DFT results

tetragonal LiAlSiS4 in I-4, no. 82 by HSEsol → unit cell volume (Z = 2) 282.2 Å³
V2WRe in Fm-3m by PET-OMat-S (machine-learned potential) → unit cell volume 229.0 Å³, number of atoms in the cell 16
cubic PbSn in F-43m, no. 216 by PET-OMat-S (machine-learned potential) → unit cell volume 321.7 Å³, number of atoms in the cell 8, volume per atom 40.21 Å³
orthorhombic Au2NiF5 in Cmcm, no. 63 by PBE+U → unit cell volume (32 atoms) 465.0 Å³
triclinic Mg23SnN16 in P1, no. 1 by r²SCANh → unit cell volume 496.0 Å³, number of formula units Z 1
tetragonal Ta2WMo2 in I4mm, no. 107 by EAM (force field) → unit cell volume (Z = 2) 165.5 Å³
3C-silicon carbide in F-43m, no. 216 by MEAM (force field) → unit cell volume 82.85 Å³, number of atoms in the cell 8
CdHgSTe in Pmm2 by r²SCAN+rVV10 → unit cell volume 237.0 Å³, number of atoms in the cell 8, volume per atom 29.62 Å³